formula & symmetry & method & result \\
\hline
CsMnCrF6 (cesium manganese chromium fluoride) & #149 & r2SCAN+U & site-projected magnetic moment of Mn 4.28 Bohr magnetons; site-projected magnetic moment of Cr 2.43 Bohr magnetons; site-projected magnetic moment of F 0.04 Bohr magnetons \\
K2CaRhO4 (potassium calcium rhodium oxide) & #10 & DFT (r2SCAN) & site-projected magnetic moment of Rh 0.50 Bohr magnetons \\
NbMnCo2 intermetallic & #225 & DFT (r2SCAN) & site-projected magnetic moment of Nb -0.21 Bohr magnetons; site-projected magnetic moment of Mn 3.57 Bohr magnetons; site-projected magnetic moment of Co 1.47 Bohr magnetons \\
VNb2Te4Se2 & #156 & r2SCAN+rVV10 & site-projected magnetic moment of V 1.38 Bohr magnetons \\